Ti8AlGa5 [C2/m, monoclinic] was studied in SevenNet-0 (machine-learned potential), where its volume of the unit cell equals 461.7 Å³ and its number of formula units Z equals 2.
HgZnSeTe [P3m1, trigonal] was studied in HSE, where its volume of the unit cell equals 348.9 Å³ and its number of atoms in the cell equals 12.
Within r²SCAN, indium(II) selenide [I-42d, tetragonal] is found to have a volume of the unit cell (16 atoms) of 494.9 Å³.
Within GGA-PBE, rocksalt scandium mononitride [Fm-3m, cubic] is found to have a volume of the unit cell (8 atoms) of 91.89 Å³.
Cd2ZnAsI3 [Amm2, orthorhombic] was studied in r²SCAN, where its volume of the unit cell equals 490.6 Å³, its number of atoms in the cell equals 14 and its volume per atom equals 35.04 Å³.
CuBS2 [Pmc2_1, orthorhombic] was studied in r²SCAN, where its volume of the unit cell equals 113.0 Å³ and its number of atoms in the cell equals 8.
Cu4In4Se7S [Imm2] was studied in r²SCAN, where its volume of the unit cell equals 772.4 Å³, its number of atoms in the cell equals 32 and its volume per atom equals 24.14 Å³.
Within EAM (force field), Au5Cu [P4/mmm] is found to have a volume of the unit cell (6 atoms) of 96.81 Å³.
Sr2HfPbO6 [P4/mmm, tetragonal] was studied in GGA-PBEsol, where its volume of the unit cell equals 144.3 Å³, its number of atoms in the cell equals 10 and its volume per atom equals 14.43 Å³.
InGaSc2O6 [R3] was studied in SevenNet-l3i5 (machine-learned potential), where its volume of the unit cell (hexagonal axes) equals 354.4 Å³ and its number of formula units Z equals 3.
Mg4Cu4AsP3 [I4mm, tetragonal] was studied in GGA-PBEsol, where its volume of the unit cell equals 363.7 Å³ and its number of formula units Z equals 2.
Within PET-OMAD-S (machine-learned potential), CaAu5Ga [I-4m2, tetragonal] is found to have a volume of the unit cell of 259.0 Å³ and a number of formula units Z of 2.